Calculated properties

Q: What does r²SCAN+rVV10 give for La$_3$AgGeTe$_7$ (#173)?
A: The isochoric heat capacity (50 K) is 158 J/(mol K), the isochoric heat capacity (100 K) is 244 J/(mol K), the isochoric heat capacity (200 K) is 283 J/(mol K), the isochoric heat capacity (298 K) is 292 J/(mol K), the isochoric heat capacity (600 K) is 298 J/(mol K) and the isochoric heat capacity (1000 K) is 299 J/(mol K).

Task: estimate the r²SCAN+U result for NiInO3 (R3c).
Answer: energy above hull 83 meV/atom, states at Fermi level 0.14 per eV per atom, unenhanced Sommerfeld coefficient 1.70 mJ/(mol K²) and density 6.92 g/cm³

Task: estimate the r2SCAN meta-GGA result for BaCuAl$_2$ (#160).
Answer: energy above hull 69 meV/atom, cohesive energy 3.53 eV/atom, states at Fermi level 0.55 per eV per atom, unenhanced Sommerfeld coefficient 5.20 mJ/(mol K²) and density 4.24 g/cm³

Q: What does r²SCAN+rVV10 give for CuV$_4$Te$_8$ (#216)?
A: The energy above hull is 49 meV/atom, the cohesive energy is 3.83 eV/atom, the states at Fermi level is 0.28 per eV per atom, the unenhanced Sommerfeld coefficient is 8.5 mJ/(mol K²), the density is 6.59 g/cm³ and the formation energy with spin-orbit coupling is -0.452 eV/atom.